Compound & Symmetry & Functional & Compression modulus [GPa] \\
\hline
Au$_3$RbTe$_2$ & P$\bar{3}$m1, #164 & HSE06 & 8 \\
FFeNbO$_3$ & P2$_1$/m, #11 & r2SCAN+U & 123 \\
CsCdAs & P63/mmc & r2SCAN & 28 \\
AuC$_2$K & P4/mmm, #123 & r2SCAN & 40 \\
Ag$_2$HfZr & P4mm, #99 & r2SCAN & 121 \\
GeO$_8$SrV$_2$ & C2/c, #15 & r2SCAN & 72 \\
BNi$_3$O$_5$ & P2/m, #10 & r2SCAN+U & 193 \\
Rb2AuCuSe2 & C2/m & r2SCAN & 17 \\
Nb$_3$Si$_8$Ti & Cm, #8 & PBEsol & 160 \\
N$_2$TiV & P2/c, #13 & r2SCAN & 265 \\
HfCr2Pt9 & P4/mmm & r2SCAN & 239 \\
MoCo2Ru & P4/mmm & r2SCAN & 220 \\
Ti2Mn2CoRhGe2 & P-4m2 & r2SCAN & 222 \\
C$_{12}$H$_{12}$CrO$_6$ & R3, #146 & r2SCAN+rVV10 & 14 \\
AgAl$_2$Ba & C2/m, #12 & PET-OMAD-S (machine-learned potential) & 42 \\
CuLa$_2$Pt$_4$Zn$_3$ & P$\bar{4}$m2, #115 & r2SCAN & 123 \\